Calculated properties

Na4Mg3ZnAs4 [I-42m]; LDA; unit cell volume: 504.8 Å³; number of formula units Z: 2
β-ZrSi [Cmcm]; PBEsol; cell volume V: 138.1 Å³; number of atoms in the cell: 8; volume per atom: 17.27 Å³
LaMn3V4O12 [C2/m]; PBE+U; cell volume (40 atoms): 434.8 Å³
LiUFe4As4 [Cmmm]; PET-OMat-S (machine-learned potential); unit cell volume: 309.4 Å³; number of atoms in the cell: 20